Calculated properties

PET-OMat-S (machine-learned potential) gives kutnahorite (CaMnC2O6) a volume per atom of 11.7 Å³ per atom.

r2SCAN+rVV10 predicts that tritin tetroxide [No. 14] (biaxial ε_∥ = +2.4%, (100) plane) has a lowest zone-center optical phonon frequency (negative if imaginary) of 76.78 cm⁻¹.

r2SCAN gives Rh2SiAs [No. 31] a volume per atom of 14.7 Å³ per atom.

r2SCAN gives the thallium zinc fluoride Tl3Zn2F7 [No. 139] an enthalpy of formation of -2.27 eV/atom.

the study of adsorption in HSE06 (starting from r2SCAN's structures) predicts that the (0001) facet of ilmenite-type zinc metagermanate [No. 148] (remark: at this coverage) has a ΔE_H* (HSE06) of 1.33 eV.

HSE06 predicts that C13H11BrF3NO4 [No. 2] has a computed E_gap of 4.31 eV.

r2SCAN predicts that the (011) facet of strontium iridium oxide SrIrO3 [No. 63] has a surface energy of 1.23 J/m².

r2SCAN+U shifted to the HSE06 gap predicts that the rubidium aluminum chromium fluoride RbAlCrF6 [No. 74] has a photon energy at which the direct absorption coefficient reaches 1 μm⁻¹ of 5.32 eV, a computed offset of the absorption onset above the band gap of 1.64 eV, a photon energy at which the direct absorption coefficient reaches 10 μm⁻¹ of 9.92 eV, a direct optical absorption coefficient α at λ = 589 nm of 0.00 per μm and a η_max of an ideal 0.5 μm thick solar cell (direct transitions only) of 0.1 %.

r2SCAN+rVV10 predicts that C17H13AgClN3O4S [No. 2] has a distance between the nearest carbon and chlorine atoms of 1.73 Å and a distance between the nearest silver and nitrogen atoms of 2.14 Å.

PET-OMat-S (machine-learned potential) gives IrCuGaAl [Cmme] (remark: without LO-TO splitting) an ω_max(Γ) of 300 cm⁻¹.

r2SCAN+rVV10 and r2SCAN predicts that Ga4GeSb2Te [No. 121] (remark: signs depend on the cell's orientation) has a piezoelectric stress coefficient e14 of 0.28 C m⁻² and a piezoelectric stress coefficient e36 of 0.30 C m⁻².

r2SCAN gives K2Zn(NH2)4 [P-1] a bulk modulus B of 18 GPa.